Calculated properties

## ordered PbZnSe0.5S0.5Te (space group P3m1)
PET-OMAD-S (machine-learned potential) results
conventional cell volume (8 atoms): 256.8 Å³
volume per atom: 32.10 Å³

## Li4PdCdIn2 (space group R3m)
DFT-PBE results
volume of the unit cell (hexagonal axes): 429.8 Å³
number of formula units Z: 3
volume per atom: 17.91 Å³

## Ti2MoSn (space group P42/mmc)
PET-OMat-S (machine-learned potential) results
conventional cell volume (8 atoms): 138.7 Å³

## Ga4Al4NP7 (space group Cm)
PBE+D3(BJ) results
unit cell volume (Z = 2): 608.3 Å³
volume per atom: 19.01 Å³